γ′-Ni3Al, (110) surface, half a plane of Ni termination above NiAl by DFT (r2SCAN) -> Δz of surface Ni (positive away from the slab center) -0.20 Å